Computed values

r²SCAN with the RPA's correction run on Pt7In (Fm-3m), neutral Pt vacancy finished: platinum vacancy energy E_vac with the random-phase approximation (RPA) correction = 1.13 eV